Calculated properties

| crystal | symmetry | case | functional | remark | result |
|---|---|---|---|---|---|
| AlN | - | Zn migration by the interstitial mechanism, wurtzite, charge +2 | RPA+ on r2SCAN's orbitals | this method missed its lab check | E_mig (within the (0 0 1) plane) 0.90 eV |
| LiTaO3 | - | Ag migration by the interstitial mechanism, rhombohedral, charge +1 | DFT-HSE06 | this method missed its lab check | migration energy barrier for 3D percolation 2.03 eV |
| 4H-silicon carbide | - | C-vacancy-assisted migration of C-site N, 2+ charge state, unpaired electrons: 1 | DFT-HSE06 | - | E_mig within the (0 0 1) plane 4.35 eV; energy of the highest-lying transition state in which the impurity atom moves 4.04 eV |
| BeO | P63mc | P migration by the interstitial mechanism, wurtzite, charge +5 | DFT-HSE06 | In r2SCAN another form that isn't compact lies up to 0.1 eV below the one that the barrier counts from | E_mig within the (0 0 1) plane 3.23 eV |
| BBaBiO₄ | Pnma | Ba vacancy migration, ion charge: 2, path: the easiest | HSE06 on a learned potential's paths | - | barrier height for migration 2.34 eV |
| monoclinic hafnia | - | interstitial H diffusion, 1- charge state | RPA+ on r2SCAN's orbitals | The r2SCAN search in the smaller supercell gave a path whose top lies 0.5 eV above this path's highest saddle in that same cell; this method missed its lab check | E_mig (within the (1 0 0) plane) 1.66 eV |
| zircon-type hafnium orthosilicate | - | interstitial Fe diffusion, neutral charge state, unpaired electrons: 2 | RPA+ on r2SCAN's orbitals | this method missed its lab check | migration barrier along [0 0 1] 0.42 eV |
| monoclinic zirconium dioxide | - | Zr-vacancy-assisted migration of Zr-site Nb, 3- charge state | RPA+ on HSE06's orbitals | this method missed its lab check | migration barrier along [0 0 1] 3.26 eV |
| α-quartz germania | - | interstitial C diffusion, neutral charge state | DFT-r2SCAN | this method missed its lab check | migration barrier along [0 0 1] 2.72 eV |
| rhombohedral yttrium oxyfluoride | - | interstitial B diffusion, 3+ charge state | DFT-HSE06 | In r2SCAN a form with the displaced host atom further from the guest, or the host further rearranged, lies up to 0.2 eV below the lowest compact form; In r2SCAN the search met a form with two or more host atoms on other elements' sites, 1.2 eV under the path's top; this method missed its lab check | E_mig (within the (0 0 1) plane) 0.99 eV |
| zinc-blende gallium(III) arsenide | - | interstitial Br diffusion, 1+ charge state | CCSD(T) embedded in RPA+ | not checked against measurements | migration energy barrier for 3D percolation 1.11 eV |
| ordered zinc-blende Si₀.₅Ge₀.₅ | - | interstitial P diffusion, 1- charge state | RPA+ on HSE06's orbitals | - | migration energy barrier for 3D percolation 0.64 eV |
| zinc-blende gallium(III) phosphide | - | interstitial N diffusion, 1- charge state | DFT-HSE06 | - | migration energy barrier for 3D percolation 2.05 eV |
| chalcopyrite BCuS₂ | - | Cu vacancy migration, ion charge: 1, path: the easiest | HSE06 on a learned potential's paths | - | barrier height for migration 0.78 eV |
| zinc-blende aluminum arsenide | - | interstitial Ta diffusion, 2+ charge state, unpaired electrons: 3 | RPA+ on r2SCAN's orbitals | If the spin changes on the way, to 1 unpaired electrons, the barrier in r2SCAN could be as low as 2.27 eV; If the spin changes on the way, to 1 unpaired electrons, the barrier in HSE06 could be as low as 2.34 eV | migration energy barrier for 3D percolation 2.56 eV |
| β-gallium(III) oxide | - | interstitial Al diffusion, 3+ charge state | DFT-r2SCAN | - | migration barrier along [0 0 1] 0.75 eV; upper bound to the energy barrier for migration in three dimensions 1.31 eV |
| zinc-blende ZnTe | - | interstitial La diffusion, 3+ charge state | DFT-HSE06 | The r2SCAN search in the smaller supercell gave a path whose top lies 0.3 eV above this path's highest saddle in that same cell; this method missed its lab check | migration energy barrier for 3D percolation 0.64 eV |
| Cu2ZnSiS4 | Pc | Cu migration by the vacancy mechanism, charge: 1, path: the easiest | r2SCAN on a learned potential's paths | - | barrier height for migration 0.80 eV |
| rock-salt cesium fluoride | - | F vacancy migration, 1+ charge state | CCSD(T) embedded in RPA+ | - | barrier height for a single migration step of 4.25 Å (shortest jump length) 0.52 eV |